r2SCAN meta-GGA predicts that LaY4S6 (Cmcm) has an energy above the hull (EAH) of 14 meV atom⁻¹, a cohesive energy of 5.85 eV per atom, an electronic DOS g(E_F) of 0.31 per eV per atom, a bare electronic specific heat coefficient γ of 8.0 mJ/(mol K²) and a ρ_calc of 4.54 g/cm^3.
r2SCAN meta-GGA gives Zr3Ti2Sn3 (P63/mcm) an energy above the hull (EAH) of 0.0 meV atom⁻¹, a cohesive energy of 5.12 eV per atom, an electronic DOS g(E_F) of 0.54 per eV per atom, a bare electronic specific heat coefficient γ of 10.24 mJ/(mol K²), a ρ_calc of 7.18 g/cm^3 and an E_form (SOC) of -0.591 eV per atom.
r2SCAN meta-GGA predicts that Ba3Ir2O7 (I4/mmm, tetragonal) has an energy above the hull (EAH) of 55 meV atom⁻¹, a cohesive energy of 5.32 eV per atom, an electronic DOS g(E_F) of 0.42 per eV per atom, a bare electronic specific heat coefficient γ of 12.0 mJ/(mol K²), a ρ_calc of 8.72 g/cm^3 and an E_form (SOC) of -1.996 eV per atom.
r2SCAN meta-GGA predicts that Al2PdZr2 (P4/mbm, tetragonal) has an energy above the hull (EAH) of 43 meV atom⁻¹, a cohesive energy of 5.20 eV per atom, an electronic DOS g(E_F) of 0.33 per eV per atom, a bare electronic specific heat coefficient γ of 3.90 mJ/(mol K²) and a ρ_calc of 6.17 g/cm^3.